Cs3OsO4 in Pnma, No. 62 by DFT (r2SCAN) (remark: the magnetic order is undecided) → magnetic moment per formula unit 0.00 μB
FeRhF5 in C2/c by DFT (r2SCAN) → magnetic moment per formula unit 0.00 μB
LiNbO3-type TiMnO3 by DFT (r2SCAN) (remark: not the ground state) → magnetic moment per formula unit 5.0 μB
NpSb2 in P4/nmm, No. 129 by DFT-LDA (remark: not the ground state) → magnetic moment per formula unit 3.23 μB